Ge5 Pd3 Pr2 in Ibam was studied in r²SCAN, where its shortest Pd–Ge distance equals 2.45 Å and its shortest Pr–Ge distance equals 3.09 Å. Al3 Ir3 Ti2 in R3̄m was studied in HSE, where its K0 equals 195 GPa. Within r²SCAN, Cr2 Ni1 V3 in P4/mmm is found to have a mean imaginary dielectric constant ε₂ due to interband transitions at wavelengths of 800 to 2500 nm of 39. A defect pair of a H interstitial and a H interstitial in N2 O1 Si2 in Cmc2₁ was studied in HSE (remark: the host may rearrange around H_i–H_i(-2)), where its binding energy Eb for (Hᵢ–Hᵢ) (q = -2) from Hᵢ (q = -1) + Hᵢ (q = -1) (positive = bound) equals -0.12 eV. Nb8 Pd1 in Fmmm was studied in GFN1-xTB (tight binding), where its lowest ω_opt(Γ) (< 0 if imaginary) equals 52.37 cm-1. Within r²SCAN, Cu2PtSn in Pmmn is found to have an unscreened Drude plasma energy of 6.97 eV, a lowest principal unscreened plasma frequency of 6.21 eV, a lowest-energy plasmon of 15.60 eV, a negative of the ratio of the real to the imaginary part of the permittivity at 633 nm of 0.44, an absorptance averaged over the solar spectrum in the opaque limit of 32 % and a T_vis of a 10 nm film of 35 %. Co2 Pt3 V1 in Cmmm was studied in r²SCAN, where its local magnetic moment on V equals -1.46 μ_B. Mg2RhAu6 in C2/m was studied in r²SCAN, where its K0 equals 134 GPa. Al2 Pd4 Sc1 Y1 in P6̄m2 was studied in r²SCAN, where its color coordinate L* equals 70, its CIELAB a* equals 19, its b* value equals -2 and its C* (CIELAB color) equals 19. Al2 C1 Fe2 La2 in C2/m was studied in optB88-vdW, where its electronic density of states near the Fermi level (within about 0.2 eV) equals 0.688 states/eV per atom. O on S's site next to a vacancy of W in 2H-WS2 in P63/mmc was studied in HSE, where its binding energy Eb for (O_S–V_W) (q = 0) from O_S (q = 0) + V_W (q = 0) (positive = bound) equals 0.43 eV, its binding energy Eb for (O_S–V_W) (q = -1) from O_S (q = 0) + V_W (q = -1) (positive = bound) equals 0.52 eV and its binding energy Eb for (O_S–V_W) (q = -2) from O_S (q = 0) + V_W (q = -2) (positive = bound) equals 0.53 eV. A defect pair of the Si vacancy and the Si vacancy in 4H-SiC was studied in HSE (remark: v_Si–v_Si(-4) can rearrange into a lower defect; v_Si–v_Si(-4) may not be converged; another spin is within 0.1 eV), where its total magnetic moment in charge state -4 equals 4 μ_B. Within r²SCAN, Ni2CuAl in P4/mmm is found to have a V/N of 11 Å^3/atom. A (114) slab of Cu3 Ge1 Pt4 in I4/mmm was studied in r²SCAN, where its WF equals 5.2 eV. Within r²SCAN, a (010) slab of Nb7 O8 in Cmmm is found to have a WF of 3.0 eV. Cl1 F2 Rb1 Tl2 in P2₁/m was studied in r2SCAN+SOC, where its spin splitting of the valence band equals 0.00 meV, its k-linear spin-splitting coefficient of the valence band equals 0.00 eV Å, its conduction band spin-splitting energy equals 0.00 meV and its k-linear conduction-band spin-splitting coefficient equals 0.00 eV Å. KNaTiF6 in F-43m was studied in r²SCAN, where its net spin moment equals 0.0 μ_B/atom. B2 Fe5 Mn1 Nb2 in P4/mbm was studied in r²SCAN, where its V/N equals 11 Å^3/atom. Within r²SCAN, Hf1 Pd5 Sc4 in P4/mmm is found to have an imaginary dielectric function ε2 (interband only) at 0.5 eV of 23, an imaginary dielectric function ε2 (interband only) at 0.75 eV of 12, an imaginary dielectric function ε2 (interband only) at 1 eV of 15, an imaginary dielectric function ε2 (interband only) at 1.25 eV of 9.9, an imaginary dielectric function ε2 (interband only) at 1.5 eV of 7.2 and an imaginary dielectric function ε2 (interband only) at 2 eV of 5.2. Within HSE06+SOC, holes in GaAlTe2 in P-6m2 is found to have a maximum power factor per unit relaxation time (PF/τ) at 300 K of 3.5 ×10¹⁰ W/(m K² s) and a maximum power factor per unit relaxation time (PF/τ) at 600 K of 8.9 ×10¹⁰ W/(m K² s). Ag1 Au4 Sn3 Sr2 in P4̄m2 was studied in HSE, where its electronic density of states near the Fermi level (within about 0.4 eV) equals 0.317 states/eV per atom. Within r²SCAN, Ag1 Cs3 Si4 in Pmmn is found to have a number of electrons in occupied 5p states per Cs atom of 6.0, a VBM-referenced center of mass of the occupied Cs 5p partial DOS of -9.35 eV, a number of electrons in occupied 4d states per Ag atom of 9.8, a VBM-referenced center of mass of the occupied Ag 4d partial DOS of -4.25 eV, a number of electrons in occupied 3p states per Si atom of 3.1 and a VBM-referenced center of mass of the occupied Si 3p partial DOS of -1.80 eV. Within r2SCAN+rVV10, F6 H1 Tc1 in P1̄ is found to have an energy above the ground-state hull of 0.0 meV/atom, an energy of cohesion of 3.91 eV atom⁻¹ and a density ρ of 3.75 g/cc. Ag4 Au1 Ba2 Ga3 in P4̄m2 was studied in r²SCAN, where its unscreened Drude plasma energy equals 4.09 eV, its lowest principal unscreened plasma frequency equals 3.10 eV, its lowest-energy plasmon equals 8.30 eV, its negative of the ratio of the real to the imaginary part of the permittivity at 633 nm equals 0.66, its absorptance averaged over the solar spectrum in the opaque limit equals 33 % and its T_vis of a 10 nm film equals 31 %. Mg4Nb2O9 in P-3c1 was studied in r²SCAN, where its EST (electron) equals 0.58 eV, its self-trapped electron level depth equals 1.68 eV and its Nb-site electron polaron level below the conduction band edge equals 1.68 eV. Within r²SCAN, Zr10MnW in P-1 is found to have a ΔHf of 0.1 eV atom⁻¹. Within r2SCAN+D3(BJ)-ATM, KNa2SbS2Se2 in Fmm2 is found to have a V/N of 26 Å^3/atom. Within r2SCAN+U, Bi1 Co1 F5 in C2/c is found to have an average spin moment ms per Co site including the moments it induces of 3 μ_B. Cu1 Fe1 Se2 in P4̄2m (on the r2SCAN structure) was studied in HISS, where its theoretical band-gap energy equals 1.8 eV. Within r²SCAN, Fe1 Lu6 Sb2 in P6̄2m is found to have an optical dielectric constant (real part, 633 nm) of 2.7 and an imaginary part of the dielectric constant at a wavelength of 633 nm of 13. C₁₇H₁₉MnO₂ in P1̄ was studied in r2SCAN+rVV10, where its ⟨q_Bader⟩(Mn) equals 1.05 e, its ⟨q_Bader⟩(H) equals 0.02 e, its ⟨q_Bader⟩(C) equals 0.06 e and its ⟨q_Bader⟩(O) equals -1.23 e. Within r²SCAN, the inner-shell 1s electrons of O atoms in olivine Mg₂SiO₄ (reference: IrO2, in space group 136) is found to have a BE relative to the VBM of 528.87 eV, a core-level binding energy shift of -1.13 eV, a core-level shift in the initial-state approximation of -4.03 eV and a relaxation contribution to the binding energy shift of 2.89 eV.